Simulation summary

Compound; Symmetry; System; Theory; Result; experiment
10H-ZnS; P63mc; -2.4% biaxial strain in the (0001) plane, other dimensions held; DFT-HSE06; computed smallest direct gap 3.571 eV; unstrained ZnS (cubic, F-43m): band gap = 3.67 eV (298 K)
Ba4AgAuO6; Cmcm; (100) surface, ending in O over O and 2 Ba, from the bulk band edges; DFT-r2SCAN; surface ionization energy 2.91 eV; -